{"compound": "V2MoO8", "space_group": "P1", "system": "P1 order", "method": "MACE-MPA-0 (machine-learned potential)", "remark": "doubtful: a label or description may not fit the structure that was computed", "energy relative to the Cmm2 order [meV/atom]": 3.912}